DFT results

| Formula | Space group | Method | Result |
|---|---|---|---|
| Rb2ZnO2 | Ibam | HSE06 hybrid DFT | theoretical E<sub>g</sub>^dir 3.58 eV; theoretical band-gap energy (incl. SOC) 3.57 eV |
| LiMgCd<sub>3</sub>InO<sub>6</sub> | C2 | HSE06 hybrid DFT | theoretical E<sub>g</sub>^dir 2.53 eV; theoretical band-gap energy (incl. SOC) 2.30 eV |
| Ca<sub>2</sub>CrF<sub>6</sub> | P4<sub>2</sub>/mnm | HSE06 hybrid DFT | theoretical E<sub>g</sub>^dir 3.58 eV |
| CdAl<sub>4</sub>O<sub>7</sub> | C2/c | HSE06 hybrid DFT | theoretical E<sub>g</sub>^dir 4.92 eV; theoretical band-gap energy (incl. SOC) 4.92 eV; crystallographic density D<sub>x</sub> 3.78 g/cm3; energy above the lowest-energy combination of other phases -3 meV/atom |
| Na<sub>14</sub>Cd<sub>3</sub>Sb<sub>4</sub>O<sub>20</sub> | P1 | HSE06 hybrid DFT | theoretical E<sub>g</sub>^dir 3.54 eV |
| Cs2AgLaBr6 | Fm-3m | HSE06 hybrid DFT | theoretical E<sub>g</sub>^dir 4.94 eV; theoretical band-gap energy (incl. SOC) 4.57 eV; theoretical minimum vertical band gap in the presence of SOC 4.85 eV |
| Hf3WN6 | Pcca | r2SCAN meta-GGA | theoretical E<sub>g</sub>^dir 0.95 eV |
| ordered GeTe<sub>0.25</sub>Se<sub>0.75</sub> | R3m | HSE06 hybrid DFT | theoretical E<sub>g</sub>^dir 0.39 eV |
| PdCrO<sub>4</sub> | I4<sub>1</sub>md | HSE06 hybrid DFT | theoretical E<sub>g</sub>^dir 1.31 eV |
| CsRb<sub>3</sub>Cd<sub>2</sub>Ge<sub>2</sub> | Pm | HSE06 hybrid DFT | theoretical E<sub>g</sub>^dir 0.61 eV; theoretical band-gap energy (incl. SOC) 0.56 eV |
| C<sub>5</sub>H<sub>6</sub>F<sub>6</sub>O<sub>2</sub> | P1 | HSE06 hybrid DFT | theoretical E<sub>g</sub>^dir 7.76 eV; theoretical band-gap energy (incl. SOC) 7.71 eV |
| Sc<sub>4</sub>C<sub>3</sub> | I-43d | GW (G₀W₀@r²SCAN) | theoretical E<sub>g</sub>^dir 1.04 eV; quasi-particle pole strength at the valence band top 0.73; renormalisation factor Z at the conduction-band minimum 0.73 |